Simulation summary

Q: What does r2SCAN meta-GGA give for orthorhombic AlInSiO₅ (space group No. 62)?
A: The shear modulus is 58 GPa and the Young's modulus is 150 GPa.

Task: estimate the r2SCAN meta-GGA result for tetragonal Hf₅BN₄ (space group No. 87).
Answer: shear modulus 181 GPa and Young's modulus 440 GPa

Q: What does r2SCAN+U give for CoCuO₂ delafossite?
A: The rms displacement along one axis at 0 K (Cu) is 0.044 Å, the rms displacement along one axis at 0 K (Co) is 0.032 Å and the rms displacement along one axis at 0 K (O) is 0.047 Å.

Task: estimate the G0W0@HSE06 result for orthorhombic VMn₃O₄ (space group No. 65) (start: HSE06).
Answer: band gap by G0W0 from HSE06 2.43 eV, least direct gap within one spin by G0W0 from HSE06 2.59 eV, splitting of the conduction edge between the spins by G0W0 from HSE06 0.00 eV and splitting of the valence edge between the spins by G0W0 from HSE06 0.00 eV